DFT results

A (110) slab of Be2Ni2RuTm [Cmmm, no. 65] (spin polarisation off) was studied in r2SCAN, where its surface energy equals 2.3 J/m².
A (111) slab of Ir3Rh [Pm-3m, no. 221] (13.2 Å slab) was studied in PBEsol, where its calculated band gap equals 0.0 eV.